DFT results

Compound & Space group & Functional & Energy of formation [eV per atom] \\
\hline
Na2NiCoO4 & Imma & DFT (r2SCAN) & -1.46 \\
Ag2Au4Ga & Cmmm, orthorhombic & DFT (r2SCAN) & -0.06 \\